Computed values

cubic Sr4Sb6O19 [No. 197] | r2SCAN | ratio of bulk modulus to shear modulus 1.88 | longitudinal wave speed c_L 5.37 km/s | transverse acoustic velocity 2.99 km/s | average elastic wave velocity v_m 3.33 km/s | characteristic Debye temperature Θ 410 K | theoretical minimum κ_L 1.1 W m⁻¹ K⁻¹
orthorhombic Y3Zn3Ga2 [No. 63] | r2SCAN | ε″ (interband, 3 eV) 11 | ε″ (interband, 5 eV) 9.1
Y3Mg3CuGa2 [P-62m] | r2SCAN | absolute value of eQV_zz/h at the gallium nucleus 18.2 MHz | position of the highest-frequency peak in the gallium NQR spectrum 9.08 MHz
monoclinic YPd8Au2 [No. 12] | r2SCAN | yttrium electric field gradient (V_zz) -0.87 ×10²¹ V/m² | EFG asymmetry (Y) 0.88
monoclinic Hf4Te5S [No. 12] | r2SCAN+rVV10 | formation energy per atom -1.03 eV atom⁻¹
rhombohedral Gd2CCl [No. 166] | r2SCAN | net magnetization 3.66 μB/atom
monoclinic Ag5Sb [No. 12] | r2SCAN | shortest Ag–Ag distance 2.91 Å | Ag–Sb nearest-neighbor distance 2.97 Å
monoclinic Ag3(PF6)Br2 [No. 12] | r2SCAN | E above hull 0.0 meV atom⁻¹ | crystal binding energy relative to isolated atoms 3.45 eV atom⁻¹ | density ρ 4.98 g/cm^3
cubic Sr2CoTaO6 [No. 225], temperature: 300 K | r2SCAN+U | upper cut-off frequency enclosing 50% of the integrated spectral thermal conductivity κ(ω) for 100 nm grains 140 cm⁻¹ | upper cut-off frequency enclosing 90% of the integrated spectral thermal conductivity κ(ω) for 100 nm grains 371 cm⁻¹
PdPt2Cu [Imma] | r2SCAN | ε″ (interband, 3 eV) 9.2 | ε″ (interband, 5 eV) 4.7
Ba4Mg3Li [P4/mmm] | r2SCAN | elastic stiffness coefficient c33 22.93 GPa | elastic stiffness coefficient c44 13.93 GPa | ν_H 0.239
AuGaSe2 [I-42m] | PBEsol | static relative permittivity 11.0